DFT results

Formula & Symmetry & System & Functional & Calculated band-gap energy [eV] \\
\hline
InAl$_4$BP$_6$ & P3m1 & on the lattice of InAl4BAs6 & r²SCAN & 0.4 \\